Simulation summary

## tetragonal AgRu2Zr3 (space group P4/mmm)
DFT (r2SCAN) results
⟨q_Bader⟩(Zr): 1.48 e
⟨q_Bader⟩(Ru): -1.65 e
⟨q_Bader⟩(Ag): -1.15 e